## NaCl-type ThGe
r²SCAN results
conventional cell volume (8 atoms): 226.1 Å³
volume per atom: 28.26 Å³

## In3GaAl4As8 (space group P-42m)
r²SCAN results
conventional cell volume (16 atoms): 396.8 Å³